DFT results

Task: estimate the DFT (PBEsol) result for SnGe<sub>3</sub>Te<sub>4</sub> [Pmmm].
Answer: cell volume V 216.9 Å³ and number of formula units Z 1

Task: estimate the MACE-MPA-0 (machine-learned potential) result for Cr<sub>5</sub>Ni<sub>3</sub> [Cmmm].
Answer: cell volume V (Z = 2) 181.2 Å³

Q: What does DFT (r2SCAN) give for TlCu<sub>2</sub>S<sub>2</sub> [I4/mmm]?
A: The cell volume V (Z = 2) is 192.5 Å³.

Q: What does DFT (r2SCAN) give for Sr2Mg4SnGe3 [P-4m2]?
A: The cell volume V (10 atoms) is 244.1 Å³ and the volume per atom is 24.41 Å³.

Task: estimate the DFT-LDA result for CuBrI [P-4m2].
Answer: cell volume V 156.4 Å³ and number of formula units Z 2

Task: estimate the PET-OMAD-S (machine-learned potential) result for Nb2WMoSi8 [Cmm2].
Answer: cell volume V (24 atoms) 332.7 Å³

Q: What does DFT (r2SCAN) give for GeSi<sub>2</sub>N<sub>4</sub> [Pm]?
A: The cell volume V (14 atoms) is 154.2 Å³ and the volume per atom is 11.01 Å³.

Task: estimate the DFT (r2SCAN) result for Pd<sub>4</sub>Si [P4/nbm].
Answer: cell volume V 150.2 Å³ and number of formula units Z 2

Task: estimate the hybrid DFT (HSE06) result for La6Al3ZnCd2 [Cmmm].
Answer: cell volume V 686.2 Å³ and number of atoms in the cell 24

Q: What does revPBE give for fluorite TiO<sub>2</sub> [Fm-3m]?
A: The cell volume V is 115.1 Å³ and the number of atoms in the cell is 12.

Task: estimate the r²SCAN+D3 result for cubic perovskite LiBaF<sub>3</sub>.
Answer: cell volume V (Z = 1) 62.30 Å³ and volume per atom 12.46 Å³

Q: What does DFT (r2SCAN) give for ThPtSn [P6<sub>3</sub>mc]?
A: The cell volume V is 147.0 Å³ and the number of atoms in the cell is 6.